DFT results

Within r2SCAN+rVV10, Be(OH)₂ (space group P4₂/nmc, no. 137) is found to have a magnetic moment of 0.00 μB per atom. Within r2SCAN, MgPd₅Bi (space group P4/mmm, no. 123) is found to have a density of 10.41 g/cm³, an energy above competing phases of -3 meV/atom, a cohesive energy of 3.89 eV/atom and a states at Fermi level of 0.35 per eV per atom. P₂S (space group P3₁21, no. 152) was studied in HSE06, where its calculated least direct gap equals 1.96 eV. Within PBEsol, KNaTe (space group P4/nmm, no. 129) is found to have a long-wavelength refractive index (mean over directions) of 2.092. the (110) ZnO surface (space group F-43m, no. 216) (9.8 Å thick) was studied in PBE0@PBE, where its calculated smallest direct gap equals 3.434 eV. As measured, bulk ZnO (zinc blende, F-43m) has a band gap of 3.27 eV. Within r2SCAN+rVV10, 4Hb-TaS₂ (space group P6₃/mmc, no. 194) is found to have a formation energy of -1.20 eV per atom. Experimentally, TaS2 (phase not stated) has a formation enthalpy of -84.6 kcal/mol (298 K). Within PET-OMAD-S (machine-learned potential), AgTlSe₂ (space group I-42d, no. 122) (remark: without LO-TO splitting) is found to have a highest zone-center phonon of 177 cm⁻¹. Within PBEsol, HfO2: monoclinic HfO2 with 1 Ti added, and 1 Hf and 1 O removed, structure 7486c0 is found to have an energy from the start of -0.45 eV.